DFT results

[the study of adsorption in HSE06+D4 (starting from r2SCAN's structures)] Nb₂AlC MAX phase, (10-10) slab: adsorption energy of hydrogen from HSE06 with the D4 dispersion correction = -0.75 eV